First-principles data

LiGaCl4 (space group P21/c); r2SCAN; specific heat at constant volume at 298 K 0.630 J/(g K)
Y₄TaN₅ (space group I4), (110) surface plane, 10.5 Å slab; PBEsol; work function Φ 2.14 eV